PBEsol predicts that Li2CaAsP (Fmm2, #42) (I4mm ordered phase) (remark: doubtful: it relaxed to a cell whose proportions differ from the given one's by over 8%) has a density of states within about 0.4 eV of the Fermi level of 0.200 states/eV per atom.
r2SCAN+rVV10 gives CsPu2Br5 (Immm, #71) a sizes of spin moments (with spin-orbit coupling, Pu) of 5.31 μB and a net spin moment (with spin-orbit coupling) of 11.74 μB per formula unit.
HSE06 gives interstitial H in Y5ScN6 (C2/m) a transition level above valence band (+1/0) of 1.07 eV and a transition level below conduction band (+1/0) of 0.00 eV.
r2SCAN shifted to the HSE06 gap gives LaCuMg2Se4 (Cmcm, #63) a refractive index at 589 nm (along a) of 2.98, a refractive index at 589 nm (along b) of 2.96 and a refractive index at 589 nm (along c) of 2.84.
r2SCAN+rVV10 predicts that RaSr2Sb2 (P-3m1) has a field gradient Vzz (Ra) of 2.14 ×10²¹ V/m², a field gradient's asymmetry (Ra) of 0.00, a field gradient Vzz (Sr) of 2.32 ×10²¹ V/m², a field gradient's asymmetry (Sr) of 0.00, a quadrupole coupling size (Sr) of 17.1 MHz and a highest NQR line (Sr) of 2.85 MHz.
r2SCAN predicts that MnFeGa2 (Pmmm) (remark: metallic, and in good metals electrons carry most of the heat) has a bulk over shear modulus of 1.76, a longitudinal sound speed of 5.24 km/s, a transverse sound speed of 2.98 km/s, a mean sound speed of 3.32 km/s, a Debye temperature of 415 K and a minimum lattice thermal conductivity of 1.1 W/(m K).
r2SCAN predicts that Nb2AlC (R3m) has a volume of 14.5 Å³/atom.
r2SCAN+U predicts that Sr2YNi2AlO7 (Ima2, #46) has an electrons per atom (filled shells, Y 4d) of 1.2, a band centre from the valence band top (filled shells, Y 4d) of -3.45 eV, an electrons per atom (filled shells, Ni 3d) of 8.2, a band centre from the valence band top (filled shells, Ni 3d) of -3.40 eV, an electrons per atom (filled shells, Al 3p) of 0.7 and a band centre from the valence band top (filled shells, Al 3p) of -4.56 eV.
r2SCAN predicts that Na2Ba6Nb2O9(PO4)2 (P-3m1, #164) has an elastic constant (C11) of 154 GPa, an elastic constant (C12) of 58.2 GPa, an elastic constant (C13) of 46.6 GPa, an elastic constant (C33) of 194 GPa, an elastic constant (C44) of 43.6 GPa and an elastic constant (C14) of -2.5 GPa.
r2SCAN predicts that scheelite LuLF has a field gradient Vzz (Li) of 0.12 ×10²¹ V/m², a field gradient's asymmetry (Li) of 0.00, a quadrupole coupling size (Li) of 0.116 MHz, a highest NQR line (Li) of 0.058 MHz, a field gradient Vzz (Lu) of -5.42 ×10²¹ V/m² and a field gradient's asymmetry (Lu) of 0.00.
r2SCAN+rVV10 with HSE06 band edges predicts that the Se self-interstitial in chalcopyrite silver gallium diselenide has a zero phonon line (electron capture at charge +1) of 1.12 eV, a relaxation energy (electron capture at charge +1) of 0.09 eV, an emission peak if radiative (electron capture at charge +1) of 1.03 eV and an emission width at 300 K (electron capture at charge +1) of 0.16 eV.
HSE06 gives a pair made of an O vacancy and H in an interstitial position in indium gallium zinc oxide (InGaZnO4) (P2/m, #10) (modeled as an ordered alloy) (remark: v_O–H_i(+3) may not be converged) a net spin moment (charge +3) of 0 μB.
r2SCAN+rVV10 predicts that Ba2TiSe5 (P21/c, #14) has a field gradient Vzz (Ti) of 3.38 ×10²¹ V/m², a field gradient's asymmetry (Ti) of 0.60, a quadrupole coupling size (Ti) of 20.2 MHz and a highest NQR line (Ti) of 4.17 MHz.
r2SCAN+rVV10 gives K2LiBaBr5 (Cmc21, #36) a quadrupole coupling size (Ba) of 28.1 MHz and a highest NQR line (Ba) of 14.2 MHz.
r2SCAN+rVV10 with HSE06 band edges gives S on As's site in GeSi2As3 (C2/m) (site 4i at 0.33 0 0.33) a transition level above valence band (+1/0) of 1.21 eV and a transition level below conduction band (+1/0) of 0.04 eV.
HSE06 predicts that Be at the In position in Pd3In (Pm-3m, #221) (site fraction 1/8) has a substitution energy of 1.89 eV.